Simulation summary

When C28H26Mn2N4O10 in P-1 is calculated with r²SCAN+rVV10, the electron effective mass is 4.20 m_e.
When Cu4AgIr3 in Cm is calculated with r²SCAN, the mass density is 14.48 g/cm^3, the average distance from each atom to its closest neighbor is 2.601 Å, the a-axis length is 18.25 Å, the lattice parameter b is 2.687 Å, the unit-cell edge length c is 4.525 Å and the interaxial angle β in the conventional cell is 104.1 °.
We ran r²SCAN with HSE06 band edges on Fe at an interstitial site in gallium mononitride (GaN) (in the growth limit that most favours this defect) and found that its formation energy E_f of the defect with charge +2 for a Fermi level at the top of the valence band is 1.74 eV, its formation energy E_f of the defect with charge +1 for a Fermi level at the top of the valence band is 3.49 eV and its formation energy E_f of the defect with charge 0 for a Fermi level at the top of the valence band is 6.44 eV.
When S on the P site in HgP2 in Pna21 (Wyck. 4a, frac. coords. 0.01 0.73 0.15) is calculated with r²SCAN with HSE06 band edges, the (+/-) charge transition level above the VBM is 1.41 eV and the (+/-) charge transition level below the CBM is 0.51 eV.
We ran r²SCAN on CrNbP in P-62m and found that its n(Nb 4d) per atom summed over filled states is 4.4, its Nb 4d-band center vs. E_F (occupied states) is -3.10 eV, its n(Cr 3d) per atom summed over filled states is 5.2, its Cr 3d-band center vs. E_F (occupied states) is -2.12 eV, its n(P 3p) per atom summed over filled states is 3.6 and its P 3p-band center vs. E_F (occupied states) is -5.26 eV.
When RuMn4V in C2 is calculated with r²SCAN, the electric field gradient (EFG) V_zz at vanadium nuclei is 0.85 ×10²¹ V/m², the asymmetry parameter of the electric field gradient at V is 0.83, the magnitude of C_Q(V) is 1.07 MHz, the max. NQR freq. (V) is 0.213 MHz, the electric field gradient (EFG) V_zz at ruthenium nuclei is 3.32 ×10²¹ V/m² and the asymmetry parameter of the electric field gradient at Ru is 0.11.
When the (001) facet of C8H6Br2CdN4 in Cmcm (terminated by Br over CdC8N4H6) is calculated with r²SCAN+rVV10, the Br surface-atom displacement along the outward normal, referenced to the slab center is 0.12 Å.
We ran HSE03 on cadmium aluminum oxide (CdAl2O4) in Imma (at the lattice parameters of CdFe2O4) and found that its theoretical minimum direct band gap is 2.990 eV, its arithmetic mean of the Voigt and Reuss shear moduli is 71.12 GPa, its VRH Young's modulus is 179.1 GPa, its VRH Poisson's ratio is 0.259, its isotropic aggregate V_P is 6.829 km/s and its speed of sound (shear waves, polycrystal) is 3.895 km/s.